Simulation summary

formula	space group	method	result
manganese(IV) oxyhydroxide	P1	r2SCAN+U	unit cell volume (Z = 2) 100.3 Å³
V2MoPt	P4/mmm	r2SCAN	unit cell volume 57.84 Å³; number of atoms in the cell 4
Mg2ZnSi2	P2/c	r2SCAN	unit cell volume 189.8 Å³; number of formula units Z 2; volume per atom 18.98 Å³
CsLaTi2O6	P4/mmm	PET-OMAD-S (machine-learned potential)	unit cell volume (Z = 1) 124.7 Å³; volume per atom 12.47 Å³